DFT results

formula	symmetry	theory	remark	C11 [GPa]	C12 [GPa]	C13 [GPa]	C33 [GPa]	C44 [GPa]
ZrWN	P4/nmm	SevenNet-l3i5 (machine-learned potential)	-	301.9	201.2	113.0	342.9	56.25
NaAsCO	R3m	DFT-PBEsol	doubtful: the cell is unstable against strain in DFT	8.70	20.00	0.25	4.07	-5.32
TiNbCu2	P-6m2	SevenNet-0 (machine-learned potential)	doubtful: the cell is unstable against strain in DFT	105.3	133.3	126.1	225.9	35.04
CdPbO3	R-3c	MACE-MPA-0 (machine-learned potential)	doubtful: the cell is unstable against strain in DFT	39.54	229.4	56.41	85.96	11.21